| Crystal | Space group | Theory | one-dimensional rms displacement of Pd atoms at 298 K [Å] | one-dimensional rms displacement of Pt atoms at 298 K [Å] | one-dimensional rms displacement of S atoms at 298 K [Å] |
|---|---|---|---|---|---|
| PdPtS2 | Pmmm | r²SCAN | 0.083 | 0.081 | 0.080 |